{"formula": "Ti3CrB4", "sg": "Pmmm", "xc": "r²SCAN", "average chromium spin moment with its induced spin polarisation included [Bohr magnetons]": 1.26}
{"formula": "tetragonal Cd2 Ga1 Li1 S4", "sg": "I4̄2m", "case": "+1.5% biaxial strain in the (001) plane", "xc": "r²SCAN", "energy relative to the unstrained structure [meV per atom]": 1.401, "mean in-plane stress σ∥ (positive = tensile) [GPa]": 0.647}